BaGeTeO6 [P-6c2] / vdW-DF2 / volume of the conventional unit cell: 284.6 Å³ / number of atoms in the cell: 18 / volume per atom: 15.81 Å³
CaCl2-type CaBr2 [Pnnm] / vdW-DF2 / volume of the conventional unit cell (6 atoms): 206.9 Å³